With r2SCAN meta-GGA, we obtain for NaNbB₃H [Cmcm] a net magnetic moment of 0.00 μB/formula unit.

With r2SCAN+rVV10, we obtain for CsCuUTe3 [Cmcm] a net magnetic moment of 0.00 μB/formula unit.

With DFT (PBEsol), we obtain for Rb₂LiOs₂O₆ [R3̄] (remark: another spin order may be lower) a total magnetic moment per formula unit of 1.01 μB.

Calculations on Si(BO3)Cl [P-3] with r2SCAN+rVV10 yield a net magnetic moment of 0.00 μB per formula unit.